DFT results

Calculations on Hf3AlO (space group Cmcm) with r2SCAN yield a mean imaginary dielectric constant ε₂ due to interband transitions at wavelengths of 800 to 2500 nm of 30.
With r2SCAN, we obtain for ScCuSi (space group Pnma) a zz component of the Sc electric-field-gradient tensor in its principal axis system of -1.06 ×10²¹ V/m², an asymmetry parameter of the electric field gradient at Sc of 0.65, an absolute value of the nuclear quadrupole coupling constant of scandium of 5.66 MHz, a highest ν$_{NQR}$(Sc) of 1.16 MHz, a zz component of the Cu electric-field-gradient tensor in its principal axis system of -1.38 ×10²¹ V/m² and an asymmetry parameter of the electric field gradient at Cu of 0.82.
With r2SCAN, we obtain for BaMg$_2$Zn$_6$ (space group Immm) a formation energy of -0.13 eV atom⁻¹.
Calculations on Y4Ga6Al7 (space group Im-3m) with r2SCAN yield an ε′(633 nm) of -17 and an absorptive part ε$_2$ of the complex permittivity for 633 nm light of 34.
With HSE06 with spin–orbit coupling, we obtain for NaSnP (space group P6$_3$mc) a σ/τ at zero doping and T = 600 K of 0.00070 ×10¹⁸ per Ω m s and a σ/τ at zero doping and T = 900 K of 0.034 ×10¹⁸ per Ω m s.
Calculations on Ge$_7$Si$_5$ (space group Pm) with GFN1-xTB (tight binding) yield an average volume per atom of 23.3 Å^3/atom.
With r2SCAN, we obtain for LiIrF5 (space group C2/c) (remark: Some of its fitted couplings may be false, so none of these values can be relied on) a Curie–Weiss temperature of -5.8 K.
Calculations on CsAgMnSe2 (space group I-4m2) with r2SCAN+rVV10 shifted to the HSE06 gap yield a calculated absorption onset relative to the band gap of 0.05 eV, an absorption threshold for vertical transitions at α = 10 μm⁻¹ of 3.17 eV, a direct absorption coefficient at 589 nm of 0.00 per μm and an ideal PCE at 0.5 μm absorber thickness (direct transitions only) of 11.4 %.
Calculations on the (121) facet of ZnInCrS$_4$ (space group Imma) (terminated by a half-occupied layer of S over a half-occupied layer of Cr, a half-occupied layer of S and S, from the bulk band edges) with r2SCAN yield a surface ionisation energy of 6.44 eV.
With r2SCAN, we obtain for Cs$_2$ZrMo$_3$O$_{12}$ (space group C2/c) a shortest Mo–O bond length of 1.72 angstrom, a shortest Zr–O bond length of 2.07 angstrom and a shortest Cs–O bond length of 3.15 angstrom.
With r2SCAN, we obtain for LT-TbTiGe an interband imaginary permittivity ε″ at 0.5 eV of 15, an interband imaginary permittivity ε″ at 0.75 eV of 16, an interband imaginary permittivity ε″ at 1 eV of 16, an interband imaginary permittivity ε″ at 1.25 eV of 22, an interband imaginary permittivity ε″ at 1.5 eV of 17 and an interband imaginary permittivity ε″ at 2 eV of 19.
Calculations on a lead atom occupying a calcium lattice site (6-fold site) in Ca$_5$Ir$_3$O$_{12}$ (space group P$\bar{6}$2m) (sublattice concentration 1/10) with mBEEF yield a density of states N(E) averaged over approximately E$_F$ ± 0.4 eV of 0.462 states/eV per atom.